Simulation summary

We ran DFT (PBEsol) on AuInS₄ (C2/m, No. 12) and found that its unit-cell volume (Z = 2) is 240.2 Å³. We ran r2SCAN meta-GGA on famatinite Cu₃SbS₄ and found that its unit-cell volume is 309.9 Å³, its number of atoms in the cell is 16 and its volume per atom is 19.37 Å³. When ThOS (P4/nmm) is calculated with revTPSS, the unit-cell volume is 106.4 Å³ and the number of formula units Z is 2. When CuBTe (Fm3̄, No. 202) is calculated with r2SCAN+rVV10, the unit-cell volume is 3201 Å³, the number of formula units Z is 48 and the volume per atom is 22.23 Å³. We ran DFT (PBEsol) on FeCoNi (P3m1) and found that its unit-cell volume (Z = 1) is 31.96 Å³. We ran r2SCAN meta-GGA on Ca₃Re₅O₂₀ (I4̄, No. 82) and found that its unit-cell volume (112 atoms) is 1618 Å³. We ran r2SCAN+U on CuCo2O4 (Imma) and found that its unit-cell volume is 272.4 Å³, its number of atoms in the cell is 28 and its volume per atom is 9.730 Å³. We ran PET-MAD-S 1.6 (machine-learned potential) on Sn4Si2TeSe (P-6m2) and found that its unit-cell volume is 201.8 Å³ and its number of atoms in the cell is 8.